Compound & Symmetry & Case & Method & Remark & Result \\
\hline
Ga1 In1 Se1 Te1 & P3m1, no. 156 & (0001) biaxial strain, ε = -0.5% & MACE-MPA-0+D3(BJ) (machine-learned potential) & - & E(ε) − E(0) 0.351 meV atom⁻¹; mean biaxial stress (tension positive) -0.381 GPa \\
HP-Bi2O3 & P31c & -0.8% biaxial strain in the (10-10) plane & r2SCAN & - & E(ε) − E(0) 0.641 meV atom⁻¹; mean biaxial stress (tension positive) -0.823 GPa \\
Al1 Ga2 N3 & I$\bar{4}$m2, no. 119 & under uniaxial strain of +1.6% in the [110] direction & LAK & - & E(ε) − E(0) 1.429 meV atom⁻¹; uniaxial normal stress (compression negative) 3.071 GPa \\
Au2 S1 & Pn$\bar{3}$m, no. 224 & under uniaxial strain of +0.8% in the [111] direction & CHGNet 0.3.0 (machine-learned potential) & - & E(ε) − E(0) 0.012 meV atom⁻¹; uniaxial normal stress (compression negative) -0.053 GPa \\
InGaAs2 & Cm & -0.75% biaxial strain in the (001) plane & r2SCAN & - & E(ε) − E(0) 1.039 meV atom⁻¹; mean biaxial stress (tension positive) -0.878 GPa \\
In1 N8 Sc1 Y6 & P2/m, no. 10 & under uniaxial strain of +1.6% in the [100] direction & PET-OMat-S (machine-learned potential) & - & E(ε) − E(0) 2.813 meV atom⁻¹; uniaxial normal stress (compression negative) 3.944 GPa \\
Mg1 S1 Se1 Zn1 & P1, no. 1 & (001) biaxial strain, ε = +1.2% & PBEsol & - & E(ε) − E(0) 1.718 meV atom⁻¹; mean biaxial stress (tension positive) 1.047 GPa \\
Al1 Cr2 Fe1 & Pmmm, no. 47 & (001) biaxial strain, ε = -2.4% & PET-OMat-S (machine-learned potential) & - & E(ε) − E(0) 12.08 meV atom⁻¹; mean biaxial stress (tension positive) -7.340 GPa \\
PbGeTe6 & P4/mmm & +2.4% biaxial strain in the (110) plane, other dimensions held & r2SCAN & doubtful & E(ε) − E(0) 10.81 meV atom⁻¹ \\
S5 Se1 Zr3 & R3, no. 146 & (0001) biaxial strain, ε = -0.5% & r2SCAN+D3(BJ) & - & E(ε) − E(0) 0.585 meV atom⁻¹; mean biaxial stress (tension positive) -0.815 GPa \\
Pd2 Ru3 Ta3 & Pmmm, no. 47 & (100) biaxial strain, ε = -2.25% & PET-OMat-S (machine-learned potential) & - & E(ε) − E(0) 18.40 meV atom⁻¹; mean biaxial stress (tension positive) -8.543 GPa \\
Cd1 Mg2 Te6 Zn3 & P3m1, no. 156 & (0001) biaxial strain, ε = +1.6% & PET-OMat-S (machine-learned potential) & - & E(ε) − E(0) 3.672 meV atom⁻¹; mean biaxial stress (tension positive) 1.122 GPa \\